{"formula": "Ta3Pt4(112)", "sg": "I4/mmm", "xc": "DFT (r2SCAN)", "surface energy [J/m2]": 2.19}
{"formula": "half-Heusler TaRuSb", "case": "Ru vacancy", "xc": "r2SCAN with HSE06 band edges", "transition level above valence band (+2/+1) [eV]": 1.27, "transition level below conduction band (+2/+1) [eV]": 0.02, "transition level above valence band (+1/0) [eV]": 1.29, "transition level below conduction band (+1/0) [eV]": 0.01}